DFT results

According to full matrix elements in PBEsol, on HSE06's bands, trigonal Zn4GeO6 in P3, trigonal (carriers: electrons) has a μ_e from full e–ph matrix elements of 120 cm²/Vs.